Computed values

## BeCrNaS₃ [Cmcm, orthorhombic]
r²SCAN results
energy above hull: 73 meV/atom
cohesive energy: 4.05 eV/atom
density: 2.85 g/cm³

## MnBr₂·2H₂O [C2/m, monoclinic]
r2SCAN+U+rVV10 results
energy above hull: 0.0 meV/atom
density: 3.22 g/cm³
expt.: density = 3.102 g/cm³ (CoCl2·2H2O type, monoclinic, 298 K, X-ray density)

## RbKSiS3 [C2/m]
r2SCAN+rVV10 results
energy above hull: 0.0 meV/atom
cohesive energy: 3.95 eV/atom
density: 2.49 g/cm³

## SrMgCl4 [I41/a]
r2SCAN+rVV10 results
energy above hull: 32 meV/atom
cohesive energy: 4.05 eV/atom
density: 2.74 g/cm³

## BiScF6 [R-3]
r²SCAN results
energy above hull: 60 meV/atom
cohesive energy: 4.82 eV/atom
density: 4.33 g/cm³
formation energy with spin-orbit coupling: -3.296 eV/atom